{"formula": "monoclinic GaYCs2Cl6", "sg": "P2_1/c, No. 14", "xc": "r2SCAN+rVV10", "convex hull distance ΔE_hull [meV per atom]": 62, "E_coh [eV per atom]": 3.91, "density [g/cm³]": 3.25}
{"formula": "triclinic Li3MnVP4O14", "sg": "P1, No. 1", "xc": "r2SCAN+U", "magnitude of e²qQ/h at the V site [MHz]": 10.1, "highest-frequency V NQR line [MHz]": 2.12}